Computed values

According to RPBE, Fe₂As (diiron arsenide) in P4/nmm, tetragonal has an E_form of -0.01 eV atom⁻¹.
According to DFT (r2SCAN), Mg3In2Sn6 in P-1 has a density of states at the Fermi level of 0.43 per eV per atom.
According to hybrid DFT (HSE06), Au5Al2 in I4/mmm (at 2.5 GPa) (remark: doubtful: it relaxed to a cell whose proportions differ from the given one's by over 8%) has a mean density of states in a window of roughly ±0.2 eV centred on EF of 0.206 states/eV per atom.
At the DFT (r2SCAN) level, Y₂PdAgGa₄ intermetallic in Amm2, orthorhombic shows an ε′(633 nm) of -0.31 and a dielectric loss factor ε″ at 633 nm wavelength of 19.